Computed values

According to PET-MAD-S 1.6 (machine-learned potential), KPtF$_6$ [#166] has a cell volume (hexagonal axes) of 355.1 Å³ and a number of atoms in the cell of 24.
At the r2SCAN+rVV10 level, Sc$_3$InSe$_6$ [#21] shows a cell volume of 1948 Å³ and a number of formula units Z of 8.
At the PET-OMat-S (machine-learned potential) level, NbAgAu$_3$ [#8] shows a cell volume of 178.1 Å³ and a number of formula units Z of 2.
According to PET-OMATPES (a learned potential that was trained on r2SCAN), at its own relaxed structure and not DFT's, Heusler Pd2ZrAl [Fm-3m] has a cell volume of 265.4 Å³ and a number of formula units Z of 4.